First-principles data

When NbO(AsO4) [P212121] is calculated with r2SCAN, the formation energy is -2.11 eV per atom. When Ti₄SbN₂S [P-6m2] is calculated with r2SCAN, the formation energy is -1.46 eV per atom.